BaPd5In2 in Immm was studied in r2SCAN, where its states at the Fermi level per eV per atom of its element (Ba 5d) equals 0.30, its states at the Fermi level per eV per atom of its element (Pd 4d) equals 0.18, its states at the Fermi level per eV per atom of its element (In 5s) equals 0.076 and its states at the Fermi level per eV per atom of its element (In 5p) equals 0.39.
Within r2SCAN, intermetallic Ag₃Au₃In in P6₃/m is found to have a states at the Fermi level per eV per atom of its element (Ag 4d) of 0.048, a states at the Fermi level per eV per atom of its element (Au 5d) of 0.072, a states at the Fermi level per eV per atom of its element (In 5s) of 0.12 and a states at the Fermi level per eV per atom of its element (In 5p) of 0.45.